DFT results

[r2SCAN] ordered AlP0.125As0.625Sb0.25 (space group Cm), neutral As vacancy (site 4 of 5), 32-atom supercell (remark: doubtful): net spin magnetic moment per cell = 0.111 μ_B, largest local magnetic moment (spin contribution) = 0.036 μ_B
[PBEsol] Y2ZrO5 (space group C2/c), N-on-O substitution (site 3 of 3), substituted fraction x = 1/20: net spin magnetic moment per cell = 1 μ_B, largest local magnetic moment (spin contribution) = 0.646 μ_B
[PBEsol] monoclinic KLuW, neutral O vacancy (site 2 of 4), 24-atom supercell: net spin magnetic moment per cell = 2 μ_B, largest local magnetic moment (spin contribution) = 0.562 μ_B
[PBEsol] YSc4InN6 (space group P-3m1), neutral Sc vacancy (site 2 of 2), 36-atom supercell (remark: doubtful: the moment doesn't fit the electron count, so bands are partly filled on this k-mesh): net spin magnetic moment per cell = 1.719 μ_B, largest local magnetic moment (spin contribution) = 0.234 μ_B
[r2SCAN+D3(BJ)] La2W2O9 (space group P-1), Ti-on-La substitution (site 1 of 2), substituted fraction x = 1/4: net spin magnetic moment per cell = 1 μ_B, largest local magnetic moment (spin contribution) = 0.679 μ_B
[HSE12] FeZnSn2O6 (space group R3), Co-on-Fe substitution, substituted fraction x = 1/4: net spin magnetic moment per cell = 15 μ_B, largest local magnetic moment (spin contribution) = 3.572 μ_B
[PBEsol] PbCdZn2Se4 (space group I-4), Ag-on-Pb substitution, substituted fraction x = 1/4 (remark: doubtful): net spin magnetic moment per cell = 0.111 μ_B, largest local magnetic moment (spin contribution) = 0.038 μ_B
[r2SCAN] Na5Co2S4Br (space group Imm2), Te-on-S substitution, substituted fraction x = 1/12: net spin magnetic moment per cell = 0.000 μ_B, largest local magnetic moment (spin contribution) = 2.317 μ_B
[r2SCAN] Mg3Zn5S5Se3 (space group Pm), Li substituting for Zn (site 4 of 5), 1 in 10 (remark: doubtful): net spin magnetic moment per cell = 0.430 μ_B, largest local magnetic moment (spin contribution) = 0.087 μ_B
[r2SCAN+rVV10] NaFeAlH6 (space group P312), neutral Na vacancy, 72-atom supercell: net spin magnetic moment per cell = 1 μ_B, largest local magnetic moment (spin contribution) = 0.145 μ_B
[r2SCAN+D3(BJ)-ATM] InAl6Sb7 (space group R3m), Hg substituting for In, 1 in 4 (remark: doubtful: the moment doesn't fit the electron count, so bands are partly filled on this k-mesh): net spin magnetic moment per cell = 0.554 μ_B, largest local magnetic moment (spin contribution) = 0.074 μ_B
[HLE17] CsRb2MgBr5 (space group Immm), Ca substituting for Rb, 1 in 8 (remark: doubtful): net spin magnetic moment per cell = 0.252 μ_B, largest local magnetic moment (spin contribution) = 0.037 μ_B
[PBEsol] Li2MgCoF6 (space group R3), Pb substituting for Li (6-fold site), 1 in 8: net spin magnetic moment per cell = 11 μ_B, largest local magnetic moment (spin contribution) = 2.449 μ_B
[r2SCAN+rVV10] stannous oxide (SnO) (space group Pca21), Cu-on-Sn substitution, substituted fraction x = 1/16: net spin magnetic moment per cell = 1 μ_B, largest local magnetic moment (spin contribution) = 0.622 μ_B
[DD-RSH-CAM] K2Li2ZrTe4 (space group C2), Y-on-Zr substitution, substituted fraction x = 1/4 (remark: doubtful): net spin magnetic moment per cell = 1 μ_B
[r2SCAN+rVV10] chalcopyrite zinc germanium arsenide (space group I-42d), Nb-on-Ge substitution, substituted fraction x = 1/10: net spin magnetic moment per cell = 1 μ_B, largest local magnetic moment (spin contribution) = 0.643 μ_B
[r2SCAN] fergusonite lutetium niobate, Ge-on-Nb substitution, substituted fraction x = 1/4: net spin magnetic moment per cell = 1 μ_B, largest local magnetic moment (spin contribution) = 0.192 μ_B
[PBEsol+U] Cs2US4 (space group I4/mmm), Ta-on-U substitution, substituted fraction x = 1/5 (remark: doubtful): net spin magnetic moment per cell = 0.260 μ_B, largest local magnetic moment (spin contribution) = 0.024 μ_B
[r2SCAN] scheelite-type SrMoO4 (space group I41/a), Sb substituting for Mo, 1 in 4: net spin magnetic moment per cell = 1 μ_B, largest local magnetic moment (spin contribution) = 0.169 μ_B
[PBEsol] CrPtPd6 (space group P4/mmm), Ga substituting for Pt, 1 in 4 (remark: doubtful): net spin magnetic moment per cell = 9.018 μ_B
[AM05] indium tantalate (InTaO4) (space group C2/m), W-on-Ta substitution, substituted fraction x = 1/6: net spin magnetic moment per cell = 1 μ_B, largest local magnetic moment (spin contribution) = 0.666 μ_B
[r2SCAN] KMgSbCl6 (space group P312), Ge-on-Sb substitution, dopant: Ge, 16.7%: net spin magnetic moment per cell = 1 μ_B, largest local magnetic moment (spin contribution) = 0.291 μ_B
[r2SCAN] ordered Cd0.5Zn0.5S (space group Cm), neutral Cd vacancy (site 1 of 2), 32-atom supercell (remark: doubtful: the moment doesn't fit the electron count, so bands are partly filled on this k-mesh): net spin magnetic moment per cell = 1.788 μ_B, largest local magnetic moment (spin contribution) = 0.228 μ_B
[PBEsol] Si (space group P2221), neutral H interstitial, 72-atom cell: net spin magnetic moment per cell = 1 μ_B, largest local magnetic moment (spin contribution) = 0.124 μ_B
[r2SCAN] hexagonal gadolinium(III) oxide, Er-on-Gd substitution, substituted fraction x = 1/12: net spin magnetic moment per cell = 80 μ_B, largest local magnetic moment (spin contribution) = 6.838 μ_B
[r2SCAN+rVV10] AgInHfS4 (space group Imma), neutral antisite Ag on the Hf sublattice, 56-atom supercell: net spin magnetic moment per cell = 1 μ_B, largest local magnetic moment (spin contribution) = 0.184 μ_B
[r2SCAN+D3(BJ)-ATM] Rb2OsF2Br4 (space group C2/m), Ga-on-Os substitution, substituted fraction x = 1/4: net spin magnetic moment per cell = 7 μ_B, largest local magnetic moment (spin contribution) = 1.320 μ_B
[r2SCAN+D4] Mg2HgZn2Se5 (space group Cm), neutral Zn vacancy (site 1 of 2), 30-atom cell (remark: doubtful: the moment doesn't fit the electron count, so bands are partly filled on this k-mesh): net spin magnetic moment per cell = 1.556 μ_B, largest local magnetic moment (spin contribution) = 0.238 μ_B
[r2SCAN] scheelite-type zirconium orthosilicate, Cr-on-Si substitution, substituted fraction x = 1/8: net spin magnetic moment per cell = 2 μ_B, largest local magnetic moment (spin contribution) = 1.604 μ_B
[PBEsol] In5AlP2As4 (space group P3m1), Ti-on-In substitution (site 2 of 5), dopant: Ti, 20%: net spin magnetic moment per cell = 1 μ_B, largest local magnetic moment (spin contribution) = 0.750 μ_B
[r2SCAN] cadmium(II) iodide (CdI2), Te-on-I substitution in a sheet, substituted fraction x = 1/24: net spin magnetic moment per cell = 1 μ_B, largest local magnetic moment (spin contribution) = 0.393 μ_B
[TM] Sr2ZnNSb (space group P21/m), neutral Sb vacancy, 30-atom cell (remark: doubtful: the moment doesn't fit the electron count, so bands are partly filled on this k-mesh): net spin magnetic moment per cell = 0.828 μ_B, largest local magnetic moment (spin contribution) = 0.022 μ_B